PBEsol, harmonic gives tetragonal Ge₂C (I4₁/amd) (element: Ge) a PBEsol first phonon gap edge ratio (upper/lower, 1 if gapless) of 1.62, a PBEsol zero-point energy of 58.7 meV/atom, a harmonic lattice entropy at 298 K from PBEsol phonons of 68.7 J/(mol K), a harmonic lattice specific heat at 298 K computed with the PBEsol functional of 59.7 J/(mol K), an average Ge vibrational frequency (PBEsol) of 205 cm⁻¹ and a DFT-PBEsol per-axis ⟨u²⟩^(1/2) of Ge at T = 298 K of 0.082 Å.

PBEsol, harmonic predicts that cubic Sr₂AuAs (Fm-3m) (element: Sr) has a PBEsol first phonon gap edge ratio (upper/lower, 1 if gapless) of 1.2, a PBEsol zero-point energy of 17.1 meV/atom, a harmonic lattice entropy at 298 K from PBEsol phonons of 192.0 J/(mol K), a harmonic lattice specific heat at 298 K computed with the PBEsol functional of 98.0 J/(mol K), an average Sr vibrational frequency (PBEsol) of 105 cm⁻¹ and a DFT-PBEsol per-axis ⟨u²⟩^(1/2) of Sr at T = 298 K of 0.109 Å.

PBEsol, harmonic gives hexagonal ZrPdSb (P6₃mc) (element: Sb) a PBEsol first phonon gap edge ratio (upper/lower, 1 if gapless) of 1, a PBEsol zero-point energy of 23.9 meV/atom, a harmonic lattice entropy at 298 K from PBEsol phonons of 118.2 J/(mol K), an average Sb vibrational frequency (PBEsol) of 136 cm⁻¹, an average force constant of the Sb atoms from DFT-PBEsol of 152 N/m and a DFT-PBEsol per-axis ⟨u²⟩^(1/2) of Sb at T = 0 K of 0.0355 Å.

PBEsol, harmonic gives PaOsSn (P-62m) (element: Sn) a PBEsol first phonon gap edge ratio (upper/lower, 1 if gapless) of 1, a PBEsol zero-point energy of 22.4 meV/atom, a harmonic lattice entropy at 298 K from PBEsol phonons of 123.3 J/(mol K), an average Sn vibrational frequency (PBEsol) of 157 cm⁻¹, an average force constant of the Sn atoms from DFT-PBEsol of 184 N/m and a DFT-PBEsol per-axis ⟨u²⟩^(1/2) of Sn at T = 0 K of 0.0325 Å.

PBEsol, harmonic gives Li4BiS2Cl3 (R-3m) a PBEsol first phonon gap edge ratio (upper/lower, 1 if gapless) of 1, a PBEsol zero-point energy of 31.7 meV/atom, a harmonic lattice entropy at 298 K from PBEsol phonons of 331 J/(mol K) and a harmonic lattice specific heat at 298 K computed with the PBEsol functional of 234 J/(mol K).

PBEsol, harmonic gives rhombohedral ScSn₂TaO₆ (R3m) a PBEsol first phonon gap edge ratio (upper/lower, 1 if gapless) of 1.1, a PBEsol zero-point energy of 55.0 meV/atom and a harmonic lattice entropy at 298 K from PBEsol phonons of 251 J/(mol K).

PBEsol, harmonic predicts that hexagonal LuAcWO₆ (P6₃22) has a PBEsol first phonon gap edge ratio (upper/lower, 1 if gapless) of 1.08, a PBEsol zero-point energy of 61.0 meV/atom, a harmonic lattice entropy at 298 K from PBEsol phonons of 211.5 J/(mol K) and a harmonic lattice specific heat at 298 K computed with the PBEsol functional of 176.4 J/(mol K).

PBEsol, harmonic predicts that half-Heusler HfIrSb (F-43m) (element: Sb) has a PBEsol first phonon gap edge ratio (upper/lower, 1 if gapless) of 1.05, a PBEsol zero-point energy of 26.9 meV/atom, a harmonic lattice entropy at 298 K from PBEsol phonons of 107.4 J/(mol K), an average Sb vibrational frequency (PBEsol) of 160 cm⁻¹, an average force constant of the Sb atoms from DFT-PBEsol of 195 N/m and a DFT-PBEsol per-axis ⟨u²⟩^(1/2) of Sb at T = 0 K of 0.0311 Å.

harmonic phonons (PBEsol, with r2SCAN's Born charges) gives trigonal Ra₄Ba₂Au₃As₃ (P-3m1) a PBEsol first phonon gap edge ratio (upper/lower, 1 if gapless) of 1, a PBEsol zero-point energy of 12.9 meV/atom, a harmonic lattice entropy at 298 K from PBEsol phonons of 658 J/(mol K) and a harmonic lattice specific heat at 298 K computed with the PBEsol functional of 296 J/(mol K).

PBEsol, harmonic predicts that hexagonal RbRhSn₃ (P6₃/mmc) has a PBEsol first phonon gap edge ratio (upper/lower, 1 if gapless) of 1, a PBEsol zero-point energy of 20.8 meV/atom, a harmonic lattice entropy at 298 K from PBEsol phonons of 215.5 J/(mol K) and a harmonic lattice specific heat at 298 K computed with the PBEsol functional of 121.5 J/(mol K).

PBEsol, harmonic gives monoclinic Li₂CaMgCl₆ (C2/c) a PBEsol first phonon gap edge ratio (upper/lower, 1 if gapless) of 1.03, a PBEsol zero-point energy of 35.5 meV/atom and a harmonic lattice entropy at 298 K from PBEsol phonons of 327 J/(mol K).

PBEsol, harmonic predicts that tetragonal CaRh₂Si₂ (I4/mmm) has a PBEsol first phonon gap edge ratio (upper/lower, 1 if gapless) of 1.47, a PBEsol zero-point energy of 44.5 meV/atom and a harmonic lattice entropy at 298 K from PBEsol phonons of 126.0 J/(mol K).

PBEsol, harmonic gives tetragonal BaSmNi₂O₅ (P4/mmm) a PBEsol first phonon gap edge ratio (upper/lower, 1 if gapless) of 1, a PBEsol zero-point energy of 53.0 meV/atom and a harmonic lattice entropy at 298 K from PBEsol phonons of 204.3 J/(mol K).

PBEsol, harmonic gives cubic CsBaAs (F-43m) a PBEsol first phonon gap edge ratio (upper/lower, 1 if gapless) of 1.2, a PBEsol zero-point energy of 13.7 meV/atom and a harmonic lattice entropy at 298 K from PBEsol phonons of 161.1 J/(mol K).

PBEsol, harmonic gives rock-salt YbO a PBEsol first phonon gap edge ratio (upper/lower, 1 if gapless) of 1.76, a PBEsol zero-point energy of 44.1 meV/atom and a harmonic lattice entropy at 298 K from PBEsol phonons of 55.0 J/(mol K).

PBEsol, harmonic predicts that tetragonal NaCaNi₄As₄ (P4/mmm) (element: Ni) has a PBEsol first phonon gap edge ratio (upper/lower, 1 if gapless) of 1, a PBEsol zero-point energy of 30.9 meV/atom, a harmonic lattice entropy at 298 K from PBEsol phonons of 339 J/(mol K), a harmonic lattice specific heat at 298 K computed with the PBEsol functional of 235 J/(mol K), an average Ni vibrational frequency (PBEsol) of 161 cm⁻¹ and a DFT-PBEsol per-axis ⟨u²⟩^(1/2) of Ni at T = 298 K of 0.111 Å.